First-principles data

We ran HSE06 on B1 Mn1 (space group I4₁/amd, No. 141) and found that its net magnetic moment is 2.40 μB/formula unit. When Co1 O4 Te1 (space group P4̄2₁m, No. 113) is calculated with r2SCAN+rVV10, the net magnetic moment is 0.00 μB/formula unit. When Cs1 F6 Pu2 (space group C2/m, No. 12) is calculated with r2SCAN, the net magnetic moment is 11.00 μB/formula unit. We ran r2SCAN on Al4 In1 S7 (space group Pmn2₁, No. 31) and found that its net magnetic moment is 0.00 μB/formula unit.